Simulation summary

Formula; Space group; Functional; Result
Co2LiGe; Fm-3m; WC; volume of the conventional unit cell (16 atoms) 171.6 Å³
Ag5Mg3; C2/m; HSE06; "volume of the conventional unit cell 291.1 Å³; number of formula units Z 2"